Simulation summary

RbCoBr₃ (P6₃/mmc) by r2SCAN+rVV10 => cell volume (Z = 4) 562.0 Å³
Cs₂MnVF₆ (P4/mmm) by r2SCAN+U => cell volume (10 atoms) 159.8 Å³